Simulation summary

- CsH2I (Pmmn), +2.4% biaxial strain parallel to (001): r²SCAN lowest optical phonon frequency at Γ (imaginary shown as negative) -153.7 cm-1, mean high-frequency relative permittivity 2.601, direction-averaged n(0) 1.613
- Mg3MoP4 (Pmn2_1): HSE lowest optical phonon frequency at Γ (imaginary shown as negative) 58.94 cm-1
- NbO5V (Ama2), +3.6% biaxial strain parallel to (001): r2SCAN+D3(BJ)-ATM lowest optical phonon frequency at Γ (imaginary shown as negative) 28.72 cm-1, mean high-frequency relative permittivity 3.462, direction-averaged n(0) 1.861
- Mg4Sn2S3Te3 (P3m1): PET-MAD-S 1.6 (machine-learned potential) lowest optical phonon frequency at Γ (imaginary shown as negative) 34.44 cm-1
- Al2NiRh (R3m), at the lattice parameters of NiAgAl2: PET-OMat-S (machine-learned potential) lowest optical phonon frequency at Γ (imaginary shown as negative) 64.23 cm-1
- ClCsK2O (P4/mbm): r²SCAN lowest optical phonon frequency at Γ (imaginary shown as negative) 17.58 cm-1
- Pt5Pb (Cmmm), on the lattice of Pt5Ga: PET-OMAD-S (machine-learned potential) lowest optical phonon frequency at Γ (imaginary shown as negative) 104.6 cm-1
- MnTe4Ti (P-3m1), 1 GPa: r2SCAN+rVV10 lowest optical phonon frequency at Γ (imaginary shown as negative) 25.79 cm-1
- GeSi5Sn2 (Pm): PET-MAD-S 1.6 (machine-learned potential) lowest optical phonon frequency at Γ (imaginary shown as negative) 57.98 cm-1
- Fe6InSb (P4/mmm): GGA-PBEsol lowest optical phonon frequency at Γ (imaginary shown as negative) 116.5 cm-1
- SnC5Si2 (Amm2): GGA-PBEsol lowest optical phonon frequency at Γ (imaginary shown as negative) 65.57 cm-1
- pyrophyllite dehydroxylate (Al2O11Si4): r2SCAN+D3(BJ) lowest optical phonon frequency at Γ (imaginary shown as negative) 81.08 cm-1
- LaAlGa2O6 (R-3): r²SCAN lowest optical phonon frequency at Γ (imaginary shown as negative) 97.82 cm-1, mean high-frequency relative permittivity 3.516, direction-averaged n(0) 1.875, birefringence (ne − no) 0.054
- Cd6SnO8 (Fm-3m): r²SCAN lowest optical phonon frequency at Γ (imaginary shown as negative) 62.70 cm-1, direction-averaged lattice contribution to the thermal conductivity at room temperature 4.361 W/(m·K), direction-averaged lattice contribution to the thermal conductivity at room temperature with every element isotopically pure 4.391 W/(m·K)
- Ca2N4SnZr (P2/m), 4 GPa: MACE-MPA-0 (machine-learned potential) lowest optical phonon frequency at Γ (imaginary shown as negative) 102.7 cm-1
- FeLa2O6Zn (R-3), 15 GPa: GGA-PBEsol lowest optical phonon frequency at Γ (imaginary shown as negative) 73.06 cm-1